{"compound": "LiVF3", "space_group": "R-3c", "method": "GGA-PBE", "magnetic moment [μB/formula unit]": 3.0}
{"compound": "VAsBr", "space_group": "#156", "method": "MS2", "remark": "another spin order may be lower", "total spin moment [μB per formula unit]": 1.01}
{"compound": "Cd₄SeS₃", "space_group": "#215", "method": "HSE", "total magnetic moment [μB per formula unit]": 0.00}
{"compound": "LiMn₂F₇", "space_group": "#15", "method": "PBE+U", "net moment per formula unit [μB]": 8.0}
{"compound": "Ba2CaMnO6", "space_group": "Fm-3m", "method": "rMS-RPBEl", "remark": "another spin order may be lower", "magnetic moment per formula unit [μB]": 1.0}
{"compound": "VPdAu", "space_group": "#44", "method": "r²SCAN", "total spin moment [μB/formula unit]": 0.00}
{"compound": "Mn₂OsAl₃", "space_group": "#123", "method": "r²SCAN", "remark": "another spin order may be lower", "net magnetic moment [μB per formula unit]": 6.31}
{"compound": "MnFe₂O₄", "space_group": "#74", "method": "HSE", "magnetic moment [μB/formula unit]": 5.00}